First-principles data

Mg14CuSb (P-6m2, #187) by r²SCAN -> states at Fermi level with spin-orbit coupling 0.39 per eV per atom
NiPt5 (C2/m, #12) by r²SCAN -> states at Fermi level with spin-orbit coupling 0.95 per eV per atom, cohesive energy with spin-orbit coupling 5.11 eV/atom
Sc3PdPt2 (P4/mmm, #123) by r²SCAN -> states at Fermi level with spin-orbit coupling 0.58 per eV per atom
Y2RhIrAl (Imm2, #44) by r²SCAN -> states at Fermi level with spin-orbit coupling 0.47 per eV per atom, cohesive energy with spin-orbit coupling 5.65 eV/atom